Compound & Space group & Case & Theory & Binding energy of a single interstitial Ne atom [eV] & Effective volume of one added neon atom [Å^3] & Change in total magnetic moment of the cell on adding one Ne atom [Bohr magnetons] \\
\hline
hexagonal Mn$_{3}$Sn$_{2}$Ge & P6/mmm & Ne$_\text{i}$ & r2SCAN meta-GGA & -1.41 & 7.0 & 0.81 \\